Computed values

We ran r²SCAN+rVV10 on rhombohedral Rb4BeAs2 (R-3m, #166) and found that its E above hull is 0.0 meV per atom, its cohesive energy (E_coh) is 2.44 eV/atom and its D_calc is 3.16 g/cm³. When monoclinic Rb2BaP2O6 (C2/m, #12) is calculated with r²SCAN, the E above hull is 31 meV per atom, the cohesive energy (E_coh) is 5.09 eV/atom and the D_calc is 3.91 g/cm³. We ran r²SCAN+U on PbNp(PO4)2 (R-3) and found that its E above hull is 18 meV per atom and its D_calc is 6.63 g/cm³. We ran r²SCAN+U on TbCoO3 (Pnma) (remark: 4f levels left out) and found that its E above hull is 0.0 meV per atom and its D_calc is 8.57 g/cm³. When RbCuS4 (P212121) is calculated with r²SCAN, the E above hull is 0.0 meV per atom, the cohesive energy (E_coh) is 3.26 eV/atom and the D_calc is 3.12 g/cm³. When orthorhombic Cu2GeSe2S (Cmc21, #36) is calculated with r²SCAN, the E above hull is 34 meV per atom, the cohesive energy (E_coh) is 3.59 eV/atom and the D_calc is 5.29 g/cm³. We ran r²SCAN+rVV10 on monoclinic CrSbS3 (chromium antimony trisulfide) (P21/m, #11) and found that its E above hull is 83 meV per atom, its cohesive energy (E_coh) is 3.78 eV/atom, its D_calc is 4.22 g/cm³ and its formation energy with SOC is -0.624 eV/atom. We ran r²SCAN+rVV10 on trigonal NaCaRuCl6 (P-31c, #163) and found that its E above hull is 35 meV per atom, its cohesive energy (E_coh) is 3.74 eV/atom and its D_calc is 2.87 g/cm³. When α-strontium manganite (P63/mmc, #194) is calculated with r²SCAN+U, the E above hull is 0.0 meV per atom and the D_calc is 5.42 g/cm³. We ran r²SCAN+rVV10 on monoclinic NpO3F2 (C2/m, #12) and found that its E above hull is 210 meV per atom, its cohesive energy (E_coh) is 5.05 eV/atom, its D_calc is 5.41 g/cm³ and its formation energy with SOC is -2.542 eV/atom. When PmZn3P3 (P63/mmc) is calculated with r²SCAN (remark: 4f levels left out), the E above hull is 0.0 meV per atom and the D_calc is 5.18 g/cm³. We ran r²SCAN+rVV10 on monoclinic CsHgBr2F (P21/m, #11) and found that its E above hull is 10 meV per atom, its cohesive energy (E_coh) is 2.61 eV/atom, its D_calc is 5.70 g/cm³ and its formation energy with SOC is -1.530 eV/atom. When Ca2HfO4 (Pbca) is calculated with r²SCAN, the E above hull is 37 meV per atom, the cohesive energy (E_coh) is 6.62 eV/atom, the D_calc is 5.57 g/cm³ and the formation energy with SOC is -3.491 eV/atom. We ran r²SCAN on BaMnO2Se (Cmcm) and found that its E above hull is 99 meV per atom, its cohesive energy (E_coh) is 4.81 eV/atom and its D_calc is 4.87 g/cm³. We ran r²SCAN on La4NiCu3 (Pmm2) and found that its E above hull is 18 meV per atom, its cohesive energy (E_coh) is 4.18 eV/atom and its D_calc is 6.84 g/cm³. We ran r²SCAN+rVV10 on tetragonal FrCdP (P4/nmm, #129) and found that its E above hull is 0.0 meV per atom, its D_calc is 6.66 g/cm³ and its formation energy with SOC is -0.450 eV/atom. When monoclinic C2H10Co2F4N2O6P2 (C2/c, #15) is calculated with r²SCAN+rVV10, the E above hull is 40 meV per atom, the cohesive energy (E_coh) is 4.41 eV/atom and the D_calc is 2.55 g/cm³. When Ni5P6TeO24 (R3) is calculated with r²SCAN+U, the E above hull is 111 meV per atom, the D_calc is 3.85 g/cm³ and the formation energy with SOC is -1.841 eV/atom. We ran r²SCAN+U on orthorhombic La2MnSbO7 (Imma, #74) and found that its E above hull is 28 meV per atom, its D_calc is 6.34 g/cm³ and its formation energy with SOC is -2.800 eV/atom. We ran r²SCAN+U+rVV10 on orthominasragrite (VO(SO4)·5H2O) and found that its E above hull is 1 meV per atom and its D_calc is 2.12 g/cm³. As measured, VOSO4(H2O)5 (minasragrite, P21/c) has a density of 2.036 g/cm³ (X-ray cell). When trigonal YCoTeO6 (P-31c, #163) is calculated with r²SCAN+U, the E above hull is 0.0 meV per atom, the D_calc is 5.79 g/cm³ and the formation energy with SOC is -2.070 eV/atom. We ran r²SCAN+rVV10 on monoclinic C13H11N (P21, #4) and found that its E above hull is 137 meV per atom, its cohesive energy (E_coh) is 5.25 eV/atom and its D_calc is 1.39 g/cm³. We ran r²SCAN on orthorhombic LaEuZr2O7 (Imma, #74) and found that its E above hull is 2 meV per atom, its cohesive energy (E_coh) is 7.05 eV/atom and its D_calc is 6.32 g/cm³. When rhombohedral LiTbS2 (R-3m, #166) is calculated with r²SCAN (remark: 4f levels left out), the E above hull is 0.0 meV per atom and the D_calc is 4.63 g/cm³.